[PBEsol] Na2Sb2Se3S (Pm): cell volume = 196.2 Å³, number of atoms in the cell = 8
[rev-vdW-DF2] GeBi2Sb2Se7 (P3m1): cell volume = 324.5 Å³, number of atoms in the cell = 12
[MACE-MPA-0 (machine-learned potential)] scandium bismuth nickel oxide Sc2BiNiO6 (R3): cell volume (hexagonal axes) = 375.2 Å³, number of formula units Z = 3
[r2SCAN] orthorhombic PdTi martensite: cell volume (4 atoms) = 62.68 Å³